Within vdW-DF, Cd2HgS2Se (Imm2) is found to have a conventional cell volume of 349.2 Å³ and a number of atoms in the cell of 12. Within PBEsol, Nb2MoWSe10 (P-4m2) is found to have a volume of the unit cell of 390.6 Å³ and a number of formula units Z of 1. SnGeTe2 (P4/mmm) was studied in LAK, where its volume of the unit cell equals 126.8 Å³ and its number of formula units Z equals 1. Within r2SCAN, K5SiN3 (P-1) is found to have a unit-cell volume of 1282 Å³, a number of atoms in the cell of 36 and a volume per atom of 35.61 Å³. In2AlP2Sb (P3m1) was studied in PBEsol, where its unit-cell volume equals 158.3 Å³ and its number of atoms in the cell equals 6. Ga2SiSe (I-42d) was studied in r2SCAN, where its volume of the conventional unit cell (Z = 4) equals 370.1 Å³. copper(II) oxide (Pbam) was studied in r2SCAN+U, where its unit cell volume equals 250.8 Å³ and its number of atoms in the cell equals 24. scheelite-type calcium molybdate (I41/a) was studied in HSE06, where its unit cell volume (Z = 4) equals 315.6 Å³. Bi3SbTe3 (P21/m) was studied in r2SCAN, where its cell volume (14 atoms) equals 526.3 Å³. Lu3ScN2O3 (Cm) was studied in PBEsol, where its unit-cell volume equals 249.1 Å³ and its number of formula units Z equals 2. Within mBEEF, IrRh2Al4 (Cmmm) is found to have a volume of the unit cell of 202.6 Å³, a number of atoms in the cell of 14 and a volume per atom of 14.47 Å³. murdochite-type Mg6MnO8 was studied in PET-OMat-S (machine-learned potential), where its unit-cell volume equals 609.4 Å³, its number of atoms in the cell equals 60 and its volume per atom equals 10.16 Å³. Within r2SCAN+D4, BaCdOSe (P63mc) is found to have a volume of the unit cell (8 atoms) of 201.5 Å³ and a volume per atom of 25.18 Å³. Within r2SCAN+rVV10, RbK2P (Fm-3m) is found to have a unit cell volume (Z = 4) of 495.5 Å³. BaZrO2Se (P4/mmm) was studied in PBEsol, where its unit cell volume equals 96.42 Å³, its number of atoms in the cell equals 5 and its volume per atom equals 19.28 Å³. Within r2SCAN, LiCr2O4 (P21/c) is found to have a unit cell volume (Z = 2) of 122.9 Å³. Within HSE06, Al3PAs2 (C2/m) is found to have a cell volume V of 208.2 Å³, a number of formula units Z of 2 and a volume per atom of 17.35 Å³. Within r2SCAN, Ho5Mg24 (I-43m) is found to have a cell volume (Z = 2) of 1408 Å³. Within BLYP, CoNi3Si4 (R3) is found to have a cell volume (hexagonal axes) of 286.3 Å³, a number of atoms in the cell of 24 and a volume per atom of 11.93 Å³. Within PET-OMat-S+D3(BJ) (machine-learned potential), In4S3Te3 (Cm) is found to have a cell volume V of 543.4 Å³ and a number of atoms in the cell of 20. YNi12 (I4/mmm) was studied in r2SCAN, where its unit cell volume equals 307.6 Å³ and its number of atoms in the cell equals 26. Within PBE, CdAs (P63/mmc) is found to have a conventional cell volume of 92.68 Å³, a number of formula units Z of 2 and a volume per atom of 23.17 Å³. MgNiO(BO3) (Pnma) was studied in r2SCAN+U, where its volume of the conventional unit cell equals 257.6 Å³ and its number of atoms in the cell equals 28. TaAuZn (F-43m) was studied in r2SCAN, where its conventional cell volume (12 atoms) equals 223.6 Å³.